DFT results

According to r2SCAN, Y8Pt3Se4S [R-3m] has a wavelength at the reflectance minimum of 580 nm and a reflectance at the dip of 20 %.
According to LDA, Ga2AlN2P [Imm2] (+0.5% biaxial strain parallel to (010)) has an E(ε) − E(0) of 0.562 meV per atom and a ⟨σ∥⟩ (tension positive) of 1.516 GPa.
At the r2SCAN level, Co4GaAl3 [Pmmm] shows an imaginary part of the interband dielectric function at 0.5 eV of 24, an imaginary part of the interband dielectric function at 0.75 eV of 22, an imaginary part of the interband dielectric function at 1 eV of 22, an imaginary part of the interband dielectric function at 1.25 eV of 21, an imaginary part of the interband dielectric function at 1.5 eV of 19 and an imaginary part of the interband dielectric function at 2 eV of 20.
At the r²SCAN+DMFT at 600 K level, HfTiN2 [R-3m] shows a magnetic-ion share of the DMFT DOS at the gap edge where that share is smaller (0 if gapless or if a wide band sets the gap) of 0.00 %.